compound, symmetry, theory, result
RbPbYO3, #11, HSE06, theoretical minimum direct band gap 3.98 eV; theoretical E_g (with SOC) 3.83 eV; theoretical E_g^dir (with SOC) 3.88 eV
C16H28N2O4, P-1, HSE06, theoretical minimum direct band gap 4.48 eV; theoretical E_g (with SOC) 4.48 eV
Hg2CdTeSeS, #9, HSE06, theoretical minimum direct band gap 0.44 eV; theoretical E_g (with SOC) 0.32 eV
CsNa2PuF6, #146, HSE06, theoretical minimum direct band gap 3.79 eV
HgZn(SeCN)4, #82, r²SCAN, theoretical minimum direct band gap 2.93 eV; theoretical E_g (with SOC) 2.61 eV
CsNaNbBr6, #163, HSE06, theoretical minimum direct band gap 1.45 eV
PaHTeSe, R3m, HSE06, theoretical minimum direct band gap 2.03 eV; theoretical E_g (with SOC) 1.37 eV; theoretical E_g^dir (with SOC) 1.70 eV
BaYbPBr, #160, HSE06, theoretical minimum direct band gap 1.05 eV
In2NbCl6, P21/c, HSE06, theoretical minimum direct band gap 1.62 eV
Cs4Mg3Cd3Te8, I222, HSE06, theoretical minimum direct band gap 2.92 eV; theoretical E_g (with SOC) 2.66 eV
triclinic Na4P4O12·4H2O, -, HSE06, theoretical minimum direct band gap 7.19 eV; theoretical E_g (with SOC) 7.12 eV
Li2FeGaO4, #10, HSE06, theoretical minimum direct band gap 3.09 eV
Ca3AsCl3, Pm-3m, HSE06, theoretical minimum direct band gap 2.73 eV; theoretical E_g (with SOC) 2.66 eV
potassium gallium disulfide, #122, HSE06, theoretical minimum direct band gap 3.70 eV; theoretical E_g (with SOC) 3.70 eV
Ca3(PO4)2, P21/c, HSE06, theoretical minimum direct band gap 6.36 eV; theoretical E_g (with SOC) 6.36 eV
BaAgAuF6, #5, HSE06, theoretical minimum direct band gap 2.01 eV; theoretical E_g (with SOC) 1.92 eV; theoretical E_g^dir (with SOC) 2.07 eV